Computed values

crystal; symmetry; system; theory; remark; result
Pa8ZrS17; C2/m; -; DFT-r2SCAN; -; "protactinium 6d density of states at the Fermi energy per eV per protactinium atom 0.17; protactinium 5f density of states at the Fermi energy per eV per protactinium atom 1.79; zirconium 4d density of states at the Fermi energy per eV per zirconium atom 0.40; sulfur 3p density of states at the Fermi energy per eV per sulfur atom 0.036"
Ca₃Pd₇As₄; C2/m, #12; -; r2SCAN+DMFT at 600 K with a fixed double counting; -; relative DMFT spectral weight of the magnetic ions at the poorer gap edge (taken as 0 for no gap or a gap set by a wide band) 0.00 %
Sc3Al; Pm-3m; -; DFT-r2SCAN; -; magnetic moment 0.4 Bohr magnetons per atom
Mn₂VS₄; P1̄, #2; at a temperature of 600 K; DFT-r2SCAN; "metallic, and in good metals electrons carry most of the heat; the lattice part leaves out scattering by electrons, so may be too high"; "phonon thermal conductivity (κph) 3.3 W/(m·K); phonon thermal conductivity of the isotopically pure crystal 3.3 W/(m·K); κ_lat (grain size 100 nm) 2.5 W/(m·K); lattice thermal diffusivity (D_lat) 1.4 mm²/s; isochoric heat capacity per unit volume 2.31 MJ/(m³ K); anharmonic phonon line width in % of frequency (heat-capacity-weighted average) 3.7"
YPt₂Ge; Pnma, #62; -; DFT-r2SCAN; -; mean imaginary part of the interband dielectric function from 800 to 2500 nm 24
SrWO4; C2/c; Si substituting for W, 1 in 4; PBE0-1/3; -; "calculated ε(lowest unoccupied) − ε(highest occupied) 3.892 eV; total magnetic moment per cell 2 μ_B; max. atomic spin moment ms 0.704 μ_B"
Li₂HgCdF₆; Cm, #8; -; DFT-HSE06; -; calculated VBM–CBM gap 4.5 eV
BaNiO2; Cmcm; interstitial Ni, in the growth that favours it most; r2SCAN with HSE06 band edges; -; "defect formation energy at the valence band maximum (q = +1) 1.34 eV; defect formation energy at the valence band maximum (q = 0) 2.86 eV; defect formation energy at the valence band maximum (q = -1) 4.80 eV; defect formation energy at the valence band maximum (q = -2) 6.47 eV; defect formation energy at the valence band maximum (q = -3) 8.07 eV"
HgTeO₃; P1̄, #2; -; DFT-HSE06; -; calculated smallest valence-to-conduction band separation at the same k-point 3.82 eV
ScHf₂Ir₄Zn; R3̄m, #166; -; DFT-r2SCAN; -; E_f -0.9 eV atom⁻¹
Sb₂STe₂; P2/m, #10; 2D slab, 1L; r2SCAN+D3(BJ); doubtful: differences from other cells or methods may come from unequal k-meshes, smearings or other settings; cleavage energy 0.3 J m⁻²
C54 TiGe₂(010) surface; Fddd, #70; Ge-terminated, with Ti beneath; DFT-r2SCAN; -; work function Φ 4.6 eV